DFT results

Within r2SCAN+rVV10 fit to orders, mean field, Co<sub>2</sub>PtS<sub>3</sub> (space group #115) is found to have a mean-field Néel temperature T_N from energy mapping of 584 K. Within r2SCAN+U fit to orders, mean field, CoVO<sub>3</sub> (space group #2) (transition: Néel) is found to have a mean-field Néel temperature T_N from energy mapping of 178 K. MgMnS2 (space group Pbcn) (transition: Néel) was studied in r2SCAN fit to orders, where its mean-field Néel temperature T_N from energy mapping equals 365 K, its paramagnetic Curie temperature θ<sub>p</sub> by total-energy mapping of magnetic orders equals -455 K, its magnon band width W<sub>mag</sub> (fit to spin configurations) equals 40 meV and its spin-wave velocity (total-energy mapping) equals 18.0 km/s. Within r2SCAN+rVV10 fit to orders, mean field, LiMnAs (space group #129) (transition: Néel) is found to have a mean-field Néel temperature T_N from energy mapping of 1648 K. CsFeO<sub>2</sub> (space group #227) (transition: Néel) was studied in r2SCAN+U fit to orders, mean field, where its mean-field Néel temperature T_N from energy mapping equals 1533 K. In experiments on V3O5 (C2/c), the Curie-Weiss temperature is -97 K (fit above the metal-insulator transition). Within r2SCAN+U fit to orders, V<sub>3</sub>O<sub>5</sub> (space group #9) (transition: Néel) is found to have a mean-field Néel temperature T_N from energy mapping of 274 K, a paramagnetic Curie temperature θ<sub>p</sub> by total-energy mapping of magnetic orders of 120 K, a magnon band width W<sub>mag</sub> (fit to spin configurations) of 136 meV and a spin-wave velocity (total-energy mapping) of 3.8 km/s. Mn(NH<sub>3</sub>)S (space group #11) (transition: Néel) was studied in r2SCAN+rVV10 fit to orders, mean field, where its mean-field Néel temperature T_N from energy mapping equals 849 K. Within r2SCAN+U fit to orders, Rb<sub>2</sub>MgCrF<sub>6</sub> (space group #123) (transition: Néel) is found to have a mean-field Néel temperature T_N from energy mapping of 38 K, a paramagnetic Curie temperature θ<sub>p</sub> by total-energy mapping of magnetic orders of -36 K, a magnon band width W<sub>mag</sub> (fit to spin configurations) of 5 meV and a spin-wave velocity (total-energy mapping) of 1.0 km/s. Experiment gives Fe2O3 (R-3c) a Curie-Weiss temperature of -2000 K (hematite). Within r2SCAN+U fit to orders, alpha-Fe<sub>2</sub>O<sub>3</sub> (space group #167) (transition: Néel) is found to have a mean-field Néel temperature T_N from energy mapping of 1023 K, a paramagnetic Curie temperature θ<sub>p</sub> by total-energy mapping of magnetic orders of -1040 K, a magnon band width W<sub>mag</sub> (fit to spin configurations) of 110 meV and a spin-wave velocity (total-energy mapping) of 33.3 km/s. Within r2SCAN fit to orders, SrCdOsO<sub>5</sub> (space group #15) (transition: Néel) is found to have a mean-field Néel temperature T_N from energy mapping of 240 K, a paramagnetic Curie temperature θ<sub>p</sub> by total-energy mapping of magnetic orders of -213 K, a magnon band width W<sub>mag</sub> (fit to spin configurations) of 66 meV and a spin-wave velocity (total-energy mapping) of 32.4 km/s. LiFeF<sub>4</sub> (space group #113) (transition: Néel) was studied in r2SCAN+U fit to orders, mean field, where its mean-field Néel temperature T_N from energy mapping equals 206 K. Within r2SCAN+U fit to orders, mean field, MnO (space group #166) (transition: Néel) is found to have a mean-field Néel temperature T_N from energy mapping of 245 K. BaFe2O4 (space group Ama2) (transition: Néel) was studied in r2SCAN+U fit to orders, mean field, where its mean-field Néel temperature T_N from energy mapping equals 1312 K.